Formula, Space group, experiment, Method, Remark, Result
Sn2InNi2, Pmmn, -, PBEsol, doubtful, electronic density of states near the Fermi level (within about 0.2 eV) 0.361 states/eV per atom
manganese disulfide, P-3m1, MnS2 (Pa-3): formation enthalpy = -53.5 kcal/mol (298 K), r²SCAN-L, doubtful: it includes the strain energy of another functional's geometry, enthalpy of formation -0.77 eV per atom